{"formula": "Zn4Se3S", "sg": "Pm-3m", "xc": "r²SCAN", "conventional cell volume (8 atoms) [Å³]": 145.3, "volume per atom [Å³]": 18.16}
{"formula": "Bi4As2Se3", "sg": "P-3m1", "xc": "rev-vdW-DF2", "volume of the unit cell (9 atoms) [Å³]": 253.4, "volume per atom [Å³]": 28.16}